DFT results

Formula  Symmetry  Theory  Undoped electrical conductivity over relaxation time at 600 K [×10¹⁸ per Ω m s]  Undoped electrical conductivity over relaxation time at 900 K [×10¹⁸ per Ω m s]
HgAg2GeTeS3  Cm, no. 8  HSE06+SOC  0.0024  0.057